Computed values

compound  symmetry  case  method  remark  result  experiment
Mg2Sn2PAs3  C2  -  PBEsol  doubtful  mean electronic relative permittivity 11.28; long-wavelength refractive index (mean over directions) 3.359  -
CuGaSiSe<sub>4</sub>  I-4, No. 82  -  r²SCAN+D3(BJ)  -  mean electronic relative permittivity 7.473; long-wavelength refractive index (mean over directions) 2.734  -
Ca2SrWO6  C2/m  -  PBEsol  -  mean electronic relative permittivity 4.334; long-wavelength refractive index (mean over directions) 2.082  -
SrCoO6Br  P312  +0.5% uniaxial strain along [0001]  PBEsol  doubtful  mean electronic relative permittivity 7.930; long-wavelength refractive index (mean over directions) 2.816  -
TlAsF<sub>6</sub>  R-3, No. 148  -  r2SCAN  -  mean electronic relative permittivity 2.368; long-wavelength refractive index (mean over directions) 1.539; birefringence (extraordinary less ordinary index) 0.022  -
BiVO4  C2  -  PBEsol  -  mean electronic relative permittivity 5.061; long-wavelength refractive index (mean over directions) 2.250  BiVO4 (phase not stated): refractive index = 2.45 (single crystal, at 670 nm, mean refractive index)
Tl<sub>2</sub>ZrCl<sub>4</sub>IBr  Cm, No. 8  +4.5% isotropic strain within the (001) plane  r2SCAN  -  mean electronic relative permittivity 3.792; long-wavelength refractive index (mean over directions) 1.947  -
Li<sub>3</sub>BrI<sub>2</sub>  I4/mmm, No. 139  -  r2SCAN  -  mean electronic relative permittivity 3.578; long-wavelength refractive index (mean over directions) 1.892; birefringence (extraordinary less ordinary index) -0.018  -
AuSb<sub>3</sub>O<sub>6</sub>  P2/m, No. 10  -  PBEsol  doubtful  mean electronic relative permittivity 7.454; long-wavelength refractive index (mean over directions) 2.730  -
Mg<sub>4</sub>Zn<sub>2</sub>GeO<sub>8</sub>  I4/mmm, No. 139  -  PBEsol  -  mean electronic relative permittivity 3.738; long-wavelength refractive index (mean over directions) 1.933; birefringence (extraordinary less ordinary index) 0.005  -
InGa2Al2N5  Cm  -  HLE16  -  mean electronic relative permittivity 4.873; long-wavelength refractive index (mean over directions) 2.208  -
LiAg<sub>2</sub>NbSe<sub>2</sub>S<sub>2</sub>  P2, No. 3  -  PBEsol  -  mean electronic relative permittivity 4.828; long-wavelength refractive index (mean over directions) 2.197  -
MgCdSSe  P3m1, No. 156  -  PBEsol  doubtful  mean electronic relative permittivity 5.492; long-wavelength refractive index (mean over directions) 2.343  -
NaCd<sub>2</sub>InBr<sub>6</sub>  R3, No. 146  -  PBEsol  -  mean electronic relative permittivity 4.790; long-wavelength refractive index (mean over directions) 2.188  -
KRhSe<sub>2</sub>  R3m, No. 160  -  PBEsol  doubtful  mean electronic relative permittivity 12.32; long-wavelength refractive index (mean over directions) 3.511  -
Rb<sub>3</sub>TlCl<sub>4</sub>  I4/mmm, No. 139  -  PBEsol  -  mean electronic relative permittivity 2.882; long-wavelength refractive index (mean over directions) 1.698; birefringence (extraordinary less ordinary index) -0.029  -